DFT results

compound  symmetry  method  result
YSc3AlN5  R3m  PET-OMat-S (machine-learned potential)  unit cell volume (hexagonal axes, 30 atoms) 346.1 Å³
BaHfSnTe5  P-1, #2  DFT-r2SCAN  conventional cell volume (Z = 4) 1208 Å³
ScAlGe  I4/mmm, #139  SG4  volume of the conventional unit cell 210.8 Å³; number of formula units Z 4
CaAl2Si2  P-3m1, #164  DFT-r2SCAN  cell volume (Z = 1) 105.3 Å³